DFT results

Within r2SCAN meta-GGA, In$_{3}$AuPd$_{12}$ (#123) is found to have a unscreened plasma energy of free electrons of 4.05 eV, a least unscreened plasma energy over polarisations of 3.69 eV, a plasmonic quality −ε1/ε2 at 633 nm of 0.42, a sunlight absorbed by an opaque piece of 34 %, a daylight through a 10 nm film of 26 % and a width of hyperbolic range of 0.00 eV.

Within r2SCAN+U, Sr2Pb2SmCu3O8 (P4/mmm, No. 123) is found to have a nearest neighbours (Cu–O) of 1.86 Å, a nearest neighbours (Pb–O) of 2.14 Å, a nearest neighbours (Sm–O) of 2.44 Å and a nearest neighbours (Sr–O) of 2.57 Å.

Fe$_{13}$Mn$_{3}$ (#38) was studied in r2SCAN meta-GGA, where its resistivity times mean free path along worst axis equals 15.2 ×10⁻¹⁶ Ω m² and its spin polarisation of current equals 54 %.

V2Mo3Cr4 (P-3m1) was studied in r2SCAN meta-GGA, where its states at the Fermi level per eV per atom of its element (V 3d) equals 0.61, its states at the Fermi level per eV per atom of its element (Mo 4d) equals 0.37 and its states at the Fermi level per eV per atom of its element (Cr 3d) equals 0.40.

Within optB86b-vdW, ZnHf$_{2}$N (#63) (remark: doubtful: it includes the strain energy of another functional's geometry) is found to have a formation energy of -1.12 eV/atom.

CoBaO$_{2}$ (#5) was studied in r2SCAN meta-GGA, where its bulk modulus equals 79 GPa.

Within r2SCAN+rVV10, Sr8PdZn2 (C2/m) is found to have an electrons per atom (filled shells, Pd 4d) of 9.7, a band centre from the Fermi level (filled shells, Pd 4d) of -3.16 eV, an electrons per atom (filled shells, Zn 3d) of 10 and a band centre from the Fermi level (filled shells, Zn 3d) of -7.41 eV.

Within r2SCANh, SrPbCu4O4 (P21/c) is found to have a calculated least direct gap of 2.19 eV, a calculated band gap with spin-orbit coupling of 2.09 eV, a density of 6.62 g/cm³ and an energy above competing phases of 45 meV/atom.

Rh3InGa2 (P4/mmm) was studied in r2SCAN meta-GGA, where its states at the Fermi level per eV per atom of its element (Rh 4d) equals 0.36, its states at the Fermi level per eV per atom of its element (In 5s) equals 0.018, its states at the Fermi level per eV per atom of its element (In 5p) equals 0.17, its states at the Fermi level per eV per atom of its element (Ga 4s) equals 0.019 and its states at the Fermi level per eV per atom of its element (Ga 4p) equals 0.12.

Within r2SCAN meta-GGA, Ir$_{9}$Nb$_{2}$Ti (#123) is found to have a mean Bader basin volume (Ti) of 8.4 Å³, a mean Bader basin volume (Nb) of 10.9 Å³ and a mean Bader basin volume (Ir) of 16.2 Å³.

AgGdGe (#189) was studied in vdW-DF2, where its formation energy equals -0.54 eV/atom.

Within r2SCAN+U, MnSeO3 (P21/c) is found to have a Neel temperature of 15 K, a mean field temperature of 30 K and a Curie Weiss temperature of -28 K. When MnSeO3 (orthorhombic, distorted perovskite type, Pnma) is measured, the Néel temperature is 51 K (also weak ferromagnetism below TN) and the Curie-Weiss temperature is -80 K.

Pt$_{3}$S (#63) was studied in MACE-MPA-0 (machine-learned potential) (remark: doubtful: it relaxed to a cell whose proportions differ from the given one's by over 8%), where its lowest optical phonon at the zone centre (negative if imaginary) equals 37.95 cm⁻¹.

NiMgGe$_{2}$O$_{6}$ (#15) was studied in r2SCAN+U, where its bulk modulus equals 122 GPa.

Within DFT-LDA, open-framework silicon (Si24) (#63) (+0.5% biaxial strain in the (010) plane) is found to have an energy relative to the unstrained cell of 0.567 meV/atom and a mean in-plane stress, positive in tension of 0.856 GPa.

Ag$_{7}$Co (#69) was studied in GGA-PBEsol, where its bulk modulus equals 125 GPa.